r2SCAN meta-GGA gives monoclinic Li₆Rb₅B₁₁O₂₂ (space group C2) a static relative permittivity of 6.8.
r2SCAN meta-GGA gives rhombohedral GaScN₂ (space group R3m) (in the ScAlN₂ lattice) a static relative permittivity of 11.1.
SG4 predicts that K3F2Br (space group Immm) (+4.5% uniaxial strain along [100], other dimensions held) has a static relative permittivity of 7.6.
PBEsol+U gives monoclinic VTiO₄ (space group C2/m) a static relative permittivity of 26.4.